Simulation summary

Ho5S7 (#12) by DFT-r2SCAN => DOS at the Fermi level 0.11 per eV per atom
TiScMgS4 (#74) by DFT-r2SCAN => DOS at the Fermi level 0.24 per eV per atom